DFT results

[r2SCAN+D3(BJ)] hexagonal Mo3ReS8 (P-6m2, hexagonal): formation energy per atom = -0.89 eV atom⁻¹
[SOGGA11] orthorhombic ordered In0.8Ga0.2N (Imm2, orthorhombic): mean atomic volume = 14.8 Å^3/atom